PET-OMAD, quasi-harmonic to first order, at constant pressure, on a structure that the potential relaxed and DFT didn't predicts that Y4MgCo6Ge6 [Im-3m, No. 229] has a constant-pressure heat capacity at 300 K from a machine-learning potential of 403 J/(mol K).